crystal & space group & method & result \\
\hline
Nb$_{2}$Rh$_{3}$In & P4/mmm, No. 123 & r2SCAN meta-GGA & calculated band gap 0.00 eV \\
CsRbH$_{2}$Cl$_{4}$ & I422, No. 97 & HSE06 hybrid DFT & volume 29.4 Å³/atom \\